Q: What does rVV10+U give for Al2ZnNiBa (I4mm, tetragonal)?
A: The unit cell volume is 216.0 Å³ and the number of formula units Z is 2.

Q: What does GGA-PBEsol give for ordered NaSe0.75S0.25 (P3m1, trigonal)?
A: The unit-cell volume (8 atoms) is 191.0 Å³ and the volume per atom is 23.87 Å³.

Q: What does r2SCAN+rVV10 give for PbCs2O2 (P21/c, monoclinic)?
A: The unit-cell volume is 549.8 Å³ and the number of atoms in the cell is 20.

Q: What does DFT-LDA give for Pb2ZrTiO6 (Pmm2)?
A: The cell volume is 131.7 Å³ and the number of atoms in the cell is 10.

Task: estimate the PET-MAD-S 1.6 (machine-learned potential) result for AlRaO6I (P312, trigonal).
Answer: unit cell volume 133.8 Å³ and number of formula units Z 1

Q: What does MACE-MPA-0 (machine-learned potential) give for Ag4Ru (R-3m, rhombohedral)?
A: The cell volume V (hexagonal axes, Z = 3) is 255.0 Å³ and the volume per atom is 17.00 Å³.

Q: What does PET-OMat-S (machine-learned potential) give for Au2V (Immm, orthorhombic) (remark: not the ground state; doubtful: it relaxed to a cell whose proportions differ from the given one's by over 8%)?
A: The conventional cell volume is 100.5 Å³, the number of atoms in the cell is 6 and the volume per atom is 16.75 Å³.

Q: What does r2SCAN meta-GGA give for spinel magnesium chromite?
A: The unit cell volume is 578.5 Å³, the number of formula units Z is 8 and the volume per atom is 10.33 Å³.